Crystal & Space group & Functional & Result \\
\hline
Ag$_{3}$Y$_{2}$Zn & Fmmm & DFT-r2SCAN & plasma frequency 4.60 eV; rms Fermi velocity 5.04 ×10⁵ m/s; resistivity times mean free path 12.7 ×10⁻¹⁶ Ω m²; lowest plasma frequency 3.93 eV; highest plasma frequency 4.94 eV; resistivity times mean free path along best axis 11.3 ×10⁻¹⁶ Ω m² \\
Ge$_{4}$La$_{3}$Si$_{2}$ & C2/m & DFT-r2SCAN & plasma frequency 4.83 eV; rms Fermi velocity 5.97 ×10⁵ m/s; resistivity times mean free path 13.8 ×10⁻¹⁶ Ω m²; lowest plasma frequency 3.35 eV; highest plasma frequency 5.83 eV; resistivity times mean free path along best axis 10.1 ×10⁻¹⁶ Ω m² \\
MgIrAs & Pnma & DFT-r2SCAN & plasma frequency 3.04 eV; rms Fermi velocity 4.25 ×10⁵ m/s; resistivity times mean free path 24.1 ×10⁻¹⁶ Ω m²; lowest plasma frequency 2.47 eV; highest plasma frequency 3.39 eV; resistivity times mean free path along best axis 19.5 ×10⁻¹⁶ Ω m² \\
Cm$_{2}$SiI$_{2}$ & P-3m1 & r2SCAN+rVV10 & plasma frequency 1.40 eV; rms Fermi velocity 4.55 ×10⁵ m/s; resistivity times mean free path 128 ×10⁻¹⁶ Ω m²; lowest plasma frequency 0.26 eV; highest plasma frequency 1.71 eV; resistivity times mean free path along best axis 86.3 ×10⁻¹⁶ Ω m² \\
Zr4GaGe7 & I-4m2 & DFT-r2SCAN & plasma frequency 2.87 eV; rms Fermi velocity 5.49 ×10⁵ m/s; resistivity times mean free path 35.1 ×10⁻¹⁶ Ω m²; lowest plasma frequency 1.92 eV; highest plasma frequency 3.24 eV; resistivity times mean free path along best axis 27.9 ×10⁻¹⁶ Ω m² \\
Ca$_{2}$In$_{3}$Pt$_{2}$Sn & Cm & DFT-r2SCAN & plasma frequency 4.60 eV; rms Fermi velocity 7.51 ×10⁵ m/s; resistivity times mean free path 18.4 ×10⁻¹⁶ Ω m²; lowest plasma frequency 4.14 eV; highest plasma frequency 4.98 eV; resistivity times mean free path along best axis 15.8 ×10⁻¹⁶ Ω m² \\
AuPdRhTi & Pmmm & DFT-r2SCAN & plasma frequency 2.55 eV; rms Fermi velocity 4.64 ×10⁵ m/s; resistivity times mean free path 40.5 ×10⁻¹⁶ Ω m²; lowest plasma frequency 2.32 eV; highest plasma frequency 2.81 eV; resistivity times mean free path along best axis 35.5 ×10⁻¹⁶ Ω m² \\
HfMoTa & I4mm & DFT-r2SCAN & plasma frequency 5.18 eV; rms Fermi velocity 3.89 ×10⁵ m/s; resistivity times mean free path 7.93 ×10⁻¹⁶ Ω m²; lowest plasma frequency 3.68 eV; highest plasma frequency 5.78 eV; resistivity times mean free path along best axis 6.34 ×10⁻¹⁶ Ω m² \\
LaNiSi$_{3}$ & Cmmm & DFT-r2SCAN & plasma frequency 3.62 eV; rms Fermi velocity 5.78 ×10⁵ m/s; resistivity times mean free path 23.1 ×10⁻¹⁶ Ω m²; lowest plasma frequency 2.32 eV; highest plasma frequency 4.34 eV; resistivity times mean free path along best axis 16.2 ×10⁻¹⁶ Ω m² \\
AsCTiV & P-3m1 & DFT-r2SCAN & plasma frequency 2.82 eV; rms Fermi velocity 3.88 ×10⁵ m/s; resistivity times mean free path 25.1 ×10⁻¹⁶ Ω m²; lowest plasma frequency 2.77 eV; highest plasma frequency 2.93 eV; resistivity times mean free path along best axis 25.1 ×10⁻¹⁶ Ω m² \\
Au$_{6}$InZn$_{2}$ & C2/m & DFT-r2SCAN & plasma frequency 7.00 eV; rms Fermi velocity 10.9 ×10⁵ m/s; resistivity times mean free path 11.5 ×10⁻¹⁶ Ω m²; lowest plasma frequency 6.24 eV; highest plasma frequency 7.51 eV; resistivity times mean free path along best axis 10.4 ×10⁻¹⁶ Ω m² \\
HfMgTa & Cmme & DFT-r2SCAN & plasma frequency 4.37 eV; rms Fermi velocity 4.10 ×10⁵ m/s; resistivity times mean free path 11.6 ×10⁻¹⁶ Ω m²; lowest plasma frequency 2.48 eV; highest plasma frequency 5.45 eV; resistivity times mean free path along best axis 7.36 ×10⁻¹⁶ Ω m² \\
Ag$_{2}$AlZn$_{9}$ & P4/mmm & DFT-r2SCAN & plasma frequency 8.35 eV; rms Fermi velocity 11.8 ×10⁵ m/s; resistivity times mean free path 8.86 ×10⁻¹⁶ Ω m²; lowest plasma frequency 7.11 eV; highest plasma frequency 8.91 eV; resistivity times mean free path along best axis 7.97 ×10⁻¹⁶ Ω m² \\
Y2Ir12Si7 & P-3 & DFT-r2SCAN & plasma frequency 1.98 eV; rms Fermi velocity 3.02 ×10⁵ m/s; resistivity times mean free path 41.2 ×10⁻¹⁶ Ω m²; lowest plasma frequency 1.67 eV; highest plasma frequency 2.48 eV; resistivity times mean free path along best axis 28.2 ×10⁻¹⁶ Ω m² \\
CaNi$_{7}$O$_{12}$ & Im-3 & r2SCAN+U & plasma frequency 2.75 eV; rms Fermi velocity 4.21 ×10⁵ m/s; resistivity times mean free path 28.1 ×10⁻¹⁶ Ω m²; spin polarisation of current 100 % \\
AlAu$_{3}$ & Pmmn & DFT-r2SCAN & plasma frequency 7.53 eV; rms Fermi velocity 11.8 ×10⁵ m/s; resistivity times mean free path 10.7 ×10⁻¹⁶ Ω m²; lowest plasma frequency 6.54 eV; highest plasma frequency 8.55 eV; resistivity times mean free path along best axis 8.71 ×10⁻¹⁶ Ω m² \\